| Crystal | Space group | measured | Theory | Bulk elastic modulus [GPa] |
|---|---|---|---|---|
| Na3Li(SO4)2·6H2O | R3c | - | BEEF-vdW | 29 |
| Pd5PtAg4 | P4/mmm | - | r2SCAN | 153 |
| PtTeBr₂ | P1̄ | - | r²SCAN+rVV10 | 26 |
| rock salt YbS | Fm3̄m | bulk modulus 72 GPa (298 K) | B3LYP | 54 |
| Fr₂NaAlF₆ | Fm3̄m | - | PBEsol | 41 |
| BiSb₃S₄TeSe | Cm | - | PET-OMat-S+D3(BJ) (machine-learned potential) | 32 |
| BaZrTe3 | Pnma | - | r²SCAN+rVV10 | 38 |
| GdGaAl₃₄N₃₆ | P3m1 | - | r2SCAN | 205 |
| LaRhSn | P6̄2m | - | r²SCAN+rVV10 | 104 |
| Y4NiMn3O12 | P-1 | - | r2SCAN | 187 |
| Rb₃Au₂Br | P4/mmm | - | r2SCAN | 16 |
| BiCu3O6 | Cmmm | - | r2SCAN | 164 |
| Ta₃W₂Ti | P3m1 | - | PBEsol | 226 |
| NiPt₃Si₈ | Pm3̄m | - | PBEsol | 155 |
| tetragonal Ba2YCu3O6 | P4/mmm | bulk modulus 125 GPa (tetragonal, high-pressure X-ray diffraction) | r²SCAN+U | 107 |
| rock-salt AgBr | Fm-3m | bulk modulus 40.6 GPa (rock salt, single crystal, from stiffness constants) | revTPSS | 46 |
| Mg₄Te₃O | P4̄3m | - | SevenNet-0 (machine-learned potential) | 46 |
| EuCu₄As₂ | R3̄m | - | r2SCAN | 91 |
| FrCsPb₂F₆ | Fm3̄m | - | PBEsol | 45 |
| Rb₂CeUN₄ | P2/m | - | r2SCAN | 91 |
| Sr₃Pt₂O₆ | C2/c | - | r2SCAN | 109 |
| ZrPd₂Si₂ | I4/mmm | - | r2SCAN | 173 |
| TiP-type HfP | P63/mmc | - | r2SCAN | 153 |
| Mg₃Mn₃Se₂Te₄ | P3m1 | - | MACE-MPA-0 (machine-learned potential) | 37 |
| La8GeAs3Se4 | R-3m | - | r²SCAN+rVV10 | 71 |
| CaRh₃Ge₂ | P6/mmm | - | HSE06 | 153 |
| Ca₄GdO(BO₃)₃ | Cm | - | HSE06+D3 | 112 |
| La3AgSiTe7 | P63 | - | r²SCAN+rVV10 | 47 |
| Ca4Mg3Cu2 | C2/m | - | r2SCAN | 29 |
| Ta₅Te₂ | I4/mmm | - | r²SCAN+rVV10 | 75 |
| Ra2NH | P-3m1 | - | r²SCAN+rVV10 | 32 |
| Mg32TeSe25S6 | P3m1 | - | r2SCAN | 51 |